[HSEsol] Nb3W3Mo2 [Cmm2]: volume of the unit cell = 256.6 Å³, number of formula units Z = 2
[r2SCAN] As₅Ge₇ [No. 12]: volume of the unit cell (48 atoms) = 1493 Å³
[PBEsol] B₄Fe₂Zr [No. 71]: volume of the unit cell (14 atoms) = 124.1 Å³
[PBE] B₁₀Ti₅Zn₄ [No. 156]: volume of the unit cell (19 atoms) = 195.1 Å³
[r2SCAN] Ga₂GeTe [No. 115]: volume of the unit cell = 105.9 Å³, number of atoms in the cell = 4
[HSE06] HgO₅Zn₄ [No. 87]: volume of the unit cell = 214.9 Å³, number of formula units Z = 2
[PBE] Lu3Pt [Pm-3m]: volume of the unit cell = 93.36 Å³, number of atoms in the cell = 4
[r²SCANh] BaPbTi2O6 [Amm2]: volume of the unit cell = 254.2 Å³, number of formula units Z = 2
[Tersoff (force field)] SC16 AsGa: volume of the unit cell (16 atoms) = 327.8 Å³
[PBEsol] BeCd₄Se₂Te₃ [No. 44]: volume of the unit cell = 584.3 Å³, number of formula units Z = 2
[r2SCAN] B₆Fe₁₂Mg₃Ni₈ [No. 225]: volume of the unit cell (116 atoms) = 1230 Å³
[PBEsol] AsCuNa₂S₄ [No. 121]: volume of the unit cell = 357.7 Å³, number of formula units Z = 2
[PET-MAD-S 1.6 (machine-learned potential)] N₂SiTi₃ [No. 194]: volume of the unit cell = 136.7 Å³, number of formula units Z = 2, volume per atom = 11.39 Å³
[PBEsol] Ba₂LaO₆Ta [No. 148]: volume of the unit cell (hexagonal axes, 30 atoms) = 475.8 Å³
[r2SCAN] AlO₃Y [No. 15]: volume of the unit cell (Z = 12) = 609.0 Å³
[r2SCAN] GeRh₂SiSr₂ [No. 99]: volume of the unit cell = 150.9 Å³, number of formula units Z = 1
[PET-OMat-S (machine-learned potential)] LuNi₂Ru₆Sc₃ [No. 160]: volume of the unit cell (hexagonal axes) = 573.4 Å³, number of atoms in the cell = 36
[r2SCAN] β-O₃Te: volume of the unit cell (hexagonal axes) = 275.6 Å³, number of atoms in the cell = 24, volume per atom = 11.48 Å³
[r2SCAN] Ir2Ga9 [Pc]: volume of the unit cell (22 atoms) = 360.8 Å³, volume per atom = 16.40 Å³
[GFN1-xTB (tight binding)] gray tin (Sn): volume of the unit cell = 275.4 Å³, number of atoms in the cell = 8, volume per atom = 34.43 Å³
[PBEsol] BiGaNi₂ [No. 26]: volume of the unit cell = 126.9 Å³, number of atoms in the cell = 8
[HSE06] Au₂Cl₆Ra [No. 71]: volume of the unit cell (18 atoms) = 527.2 Å³, volume per atom = 29.29 Å³
[r2SCAN] Li2B2Se5 [Cmme]: volume of the unit cell (Z = 4) = 857.2 Å³
[PBE] macedonite (O₃PbTi) (remark: doubtful: it relaxed to a cell whose proportions differ from the given one's by over 8%): volume of the unit cell (5 atoms) = 70.30 Å³, volume per atom = 14.06 Å³
[LDA] Ca₄Cu [No. 221]: volume of the unit cell (Z = 1) = 166.6 Å³, volume per atom = 33.33 Å³
[r2SCAN] CdF₆He₂Sn [No. 225]: volume of the unit cell = 585.7 Å³, number of formula units Z = 4
[PET-MAD-S 1.6 (machine-learned potential)] Ge₄N₈SiSn [No. 160]: volume of the unit cell (hexagonal axes) = 426.5 Å³, number of atoms in the cell = 42
[rev-vdW-DF2] FeS [P4/nmm]: volume of the unit cell = 63.36 Å³, number of atoms in the cell = 4, volume per atom = 15.84 Å³
[PBEsol] AgNaTe [No. 194]: volume of the unit cell = 153.5 Å³, number of atoms in the cell = 6
[PBE] FePW [No. 189]: volume of the unit cell (Z = 3) = 110.3 Å³
[HSE06] Cl₂INa [No. 194]: volume of the unit cell = 265.1 Å³, number of atoms in the cell = 8
[r²SCAN+U] IrO₃V [No. 2]: volume of the unit cell = 852.0 Å³, number of atoms in the cell = 80